According to PBEsol, cubic perovskite SrRuO<sub>3</sub> has a unit-cell volume of 59.83 Å³ and a number of formula units Z of 1.

At the BLYP+D3(BJ) level, PNO2F6 (space group C2/m) shows a unit-cell volume (Z = 2) of 222.8 Å³ and a volume per atom of 11.14 Å³.

At the vdW-DF2 level, Y<sub>2</sub>CrNiGe<sub>4</sub> (space group Amm2) (remark: not the ground state) shows a unit-cell volume of 329.8 Å³ and a number of atoms in the cell of 16.

According to r2SCAN, ZrCrGe2 (space group Pbam) has a unit-cell volume (Z = 12) of 795.8 Å³.